[r²SCAN] cesium potassium iridium oxide Cs2K2IrO4 (C2/m): n-type DOS effective mass = 15 mₑ, N_c at 300 K = 1.4e+21 per cm³, gap to the next-higher conduction band in the same spin channel = 0.00 eV, hole DOS mass m_dh = 17 mₑ, effective DOS N_v (T = 300 K) = 1.8e+21 per cm³, ΔE to next VB (same spin) = 0.48 eV
[r²SCAN] Pd-Pt-Cu compound Pd5PtCu4 (P4/mmm): elastic constant C11 = 259 GPa, elastic constant C12 = 126 GPa, elastic constant C13 = 174 GPa, elastic constant C33 = 194 GPa, elastic constant C44 = 94.7 GPa, elastic constant C66 = 47.3 GPa
[GGA-PBEsol] SrLuAuSTe2 (Cmcm): electron effective mass = 0.63 mₑ
[r²SCAN] Hf2Si on Si(111), with segregated S: interfacial energy = 0.63 J/m²
[DD-RSH-CAM] tetragonal zirconia, lithium atom occupying a zirconium lattice site (LiZr) (remark: further charges may be stable): transition level (0/2+) above E_v = 1.82 eV, transition level (0/2+) below E_c = 4.84 eV, acceptor level (-/0) above E_v = 1.87 eV, acceptor level (-/0) below E_c = 4.78 eV, transition level (3-/-) above E_v = 2.44 eV, transition level (3-/-) below E_c = 4.22 eV
[r2SCAN+rVV10] Fd-3m SrPd2(111) on Pbam Ca2SnO4(010) (remark: this method failed a lab check: work of separation): work per unit area to separate the interface into two free surfaces = 2.06 J/m²
[r2SCAN+rVV10] sodium cadmium bromide Na2Cd3Br8 (C2/m), 300 K: κ_L,a = 0.47 W/m-K, LTC along the b-axis = 0.67 W/m-K, κ_L,c = 0.72 W/m-K
[r²SCAN] tin fluoride Sn5F12 (P2_1/c): bulk modulus of elasticity = 10.9 GPa